Simulation summary

When hexagonal Li₂Fe₃Ni₉BP₆ in P6̄ is calculated with DFT (r2SCAN), the cell volume (21 atoms) is 239.4 Å³. We ran DFT (r2SCAN) on hexagonal MgZrN₂ in P6₃/mmc and found that its unit cell volume is 90.80 Å³, its number of atoms in the cell is 8 and its volume per atom is 11.35 Å³. When orthorhombic NaPrZn₇Al in Pmm2 is calculated with DFT (r2SCAN), the volume of the unit cell is 188.0 Å³, the number of formula units Z is 1 and the volume per atom is 18.80 Å³. We ran revTPSS on tetragonal Sr₃HfZr₂O₉ in P4/mmm and found that its unit cell volume is 213.8 Å³ and its number of atoms in the cell is 15.